r²SCAN + spin-orbit coupling gives holes in Ba8PtSi2O14 in C2/m (remark: The holes are so heavy that they may hop rather than move in bands, which the calculation assumes) a maximum power factor per unit relaxation time (PF/τ) at room temperature of 0.53 ×10¹⁰ W/(m K² s), a maximum power factor per unit relaxation time (PF/τ) at 600 K of 0.28 ×10¹⁰ W/(m K² s) and a maximum power factor per unit relaxation time (PF/τ) at 900 K of 0.23 ×10¹⁰ W/(m K² s).
DFT-r2SCAN predicts that Ti4Ru3Pt in Pmmm, no. 47 has a stiffness matrix element C11 of 337 GPa, a stiffness matrix element C12 of 171 GPa, a stiffness matrix element C13 of 167 GPa, a stiffness matrix element C22 of 333 GPa, a stiffness matrix element C23 of 157 GPa and a stiffness matrix element C33 of 338 GPa.